zinc gallium selenide (Zn3Ga2Se6) (C2) was studied in DFT-HSE06, where its volume equals 24 Å³ per atom. TiWCo3 (Cc) was studied in DFT-PBEsol, where its formation energy equals -0.1 eV per atom. Within r2SCAN+rVV10, non-crystalline Te0.53Si0.27As0.2 (remark: a learned potential made the glass) is found to have an electronic dielectric constant of 10.1 and a static dielectric constant of 13.5. Within DFT-r2SCAN, magnesium cadmium sulfide (MgCdS2) (R3m) (remark: signs depend on the cell's orientation) is found to have a piezoelectric strain coefficient (d15) of 4.5 pC/N, a piezoelectric strain coefficient (d22) of 4.8 pC/N, a piezoelectric strain coefficient (d31) of 3.1 pC/N and a piezoelectric strain coefficient (d33) of -6.2 pC/N. P2/c ZnWO4(110)/P2/c ScNbO4(110), fit 4 was studied in r2SCAN+rVV10, where its work of separation equals 2.47 J/m², its shortest distance across equals 1.92 Å and its interface dipole equals 1.32 eV. Within DFT-r2SCAN, TlAgCd2F8 (Pmmm) is found to have an electrons per atom (filled shells, Cd 4d) of 10, a band centre from the Fermi level (filled shells, Cd 4d) of -7.55 eV, an electrons per atom (filled shells, F 2p) of 5.7 and a band centre from the Fermi level (filled shells, F 2p) of -4.57 eV. intermetallic Ca2ZnGa (Fm-3m) was studied in DFT-r2SCAN, where its reflectance (450 nm) equals 61 %, its reflectance (550 nm) equals 52 %, its reflectance (633 nm) equals 59 % and its reflectance (650 nm) equals 59 %. cadmium zinc telluride (CdZn3Te4) (P-43m) was studied in r2SCAN+rVV10 and r2SCAN, where its electron Frohlich coupling equals 0.263, its electron polaron binding equals 6.3 meV, its electron polaron mass equals 0.12 m_e, its hole Frohlich coupling equals 0.580, its hole polaron binding equals 14 meV and its hole polaron mass equals 0.64 m_e. Within phonons alone in r2SCAN, at 300 K, intermetallic SrCu9Au4 (I4/mcm) is found to have a mean free path of electrons at 300 K in r2SCAN of 17.8 nm. strontium calcium oxide (SrCa3O4) (Pm-3m) was studied in DFT-r2SCAN, where its energy above hull equals 45 meV/atom, its cohesive energy equals 5.54 eV/atom and its density equals 3.83 g/cm³. B3As2Sb (Imm2) was studied in r2SCANh, where its computed smallest direct gap equals 2.087 eV. Within BLYP, L12 ZrRh3 is found to have an elastic constant C33 of 277 GPa, an elastic constant C44 of 114 GPa and an elastic constant C66 of 114 GPa. CsNO2 (P3121) was studied in DFT-r2SCAN, where its volume equals 20 Å³ per atom. yttrium nickel boride (YNiB2) (Amm2) (under an applied pressure of 6 GPa) was studied in DFT (LDA), where its lowest optical phonon at the zone centre (negative if imaginary) equals 160.2 cm⁻¹. BiCu2O3 (P21/c) was studied in DFT-r2SCAN, where its magnetisation equals 0.14 T and its spin polarisation at Fermi level equals -94 %. Within DFT-HSE06, LaBiTe (Pnma) is found to have a computed least direct gap of 0.75 eV, a computed band gap with spin-orbit coupling of 0.30 eV and a computed least direct gap with spin-orbit coupling of 0.50 eV.